DFT results

Compound & Space group & Method & Remark & Result \\
\hline
tetragonal BaNiAuP & P4/nmm, No. 129 & r²SCAN & - & cell volume V 173.5 Å³; number of formula units Z 2; volume per atom 21.68 Å³ \\
C15 LuIr2 & - & r²SCAN & - & cell volume V 418.3 Å³; number of formula units Z 8 \\
trigonal AgZn2InS4 & P-3m1, No. 164 & r²SCAN+rVV10 & - & cell volume V 326.2 Å³; number of formula units Z 2; volume per atom 20.39 Å³ \\
hexagonal FrLuSe2 & P63/mmc, No. 194 & r²SCAN+SOC & - & cell volume V (Z = 2) 255.5 Å³ \\
triclinic SnS3 & P1, No. 1 & r²SCAN+rVV10 & - & cell volume V (Z = 18) 1766 Å³ \\
cubic TlTaBr6 & F-43m, No. 216 & rev-vdW-DF2 & - & cell volume V (Z = 4) 1108 Å³ \\
orthorhombic RuIr & Pmma, No. 51 & MACE-MPA-0 (machine-learned potential) & - & cell volume V (Z = 2) 56.35 Å³ \\
tetragonal KMnBrCl2 & P4/mmm, No. 123 & r²SCAN+U+rVV10 & - & cell volume V 133.5 Å³; number of formula units Z 1 \\
tetragonal Sr3HfSnO7 & I4mm, No. 107 & GGA-PBEsol & - & cell volume V (Z = 2) 344.2 Å³ \\
cubic Ba2PtNiO6 & Fm-3m, No. 225 & GGA-PBEsol & - & cell volume V 509.3 Å³; number of atoms in the cell 40 \\
orthorhombic ordered Mg0.5Zn0.5Al2 & Pmmm, No. 47 & r²SCAN & - & cell volume V 100.5 Å³; number of atoms in the cell 6; volume per atom 16.75 Å³ \\
monoclinic Cd4GeSe6 & Cc, No. 9 & r²SCAN+rVV10 & - & cell volume V (Z = 4) 1162 Å³; volume per atom 26.42 Å³ \\
MgAl2 & Cmmm & PBE+D3(BJ) & doubtful: the cell isn't fully relaxed & cell volume V (12 atoms) 212.8 Å³ \\
monoclinic Sr3Ca5Mn7FeO24 & Cm, No. 8 & r²SCAN+U & - & cell volume V 852.0 Å³; number of atoms in the cell 80 \\
CsCuCl3 & P63/mmc & MACE-MPA-0 (machine-learned potential) & - & cell volume V (Z = 2) 284.0 Å³ \\
tetragonal Sr2Au4Ge3As & P-4m2, No. 115 & r²SCAN & - & cell volume V (10 atoms) 217.2 Å³ \\
monoclinic Ag2SiSe3 & Cc, No. 9 & r²SCAN & - & cell volume V 591.3 Å³; number of atoms in the cell 24; volume per atom 24.64 Å³ \\
bulk Janus 3R-MoSSe & - & PBE+D3(BJ) & - & cell volume V (hexagonal axes, 9 atoms) 164.7 Å³; volume per atom 18.31 Å³ \\
Li2Mn2GeO5 & Cm & r²SCAN & - & cell volume V 695.4 Å³; number of formula units Z 6; volume per atom 11.59 Å³ \\
trigonal CdHg7S6Te2 & P3m1, No. 156 & Stillinger-Weber (force field) & - & cell volume V 430.5 Å³; number of formula units Z 1; volume per atom 26.90 Å³ \\
monoclinic BaSr2Zn3O6 & C2, No. 5 & rigid-ion Morse (force field) & - & cell volume V (24 atoms) 381.2 Å³ \\
Zr3Ga5 & Cmcm & r²SCAN & - & cell volume V 567.4 Å³; number of atoms in the cell 32; volume per atom 17.73 Å³ \\
tetragonal sodium bismuth sulfide & P4/mmm, No. 123 & GGA-PBEsol & - & cell volume V 89.52 Å³; number of atoms in the cell 4 \\
B2 YAu & Pm-3m & rev-vdW-DF2 & - & cell volume V (2 atoms) 45.74 Å³ \\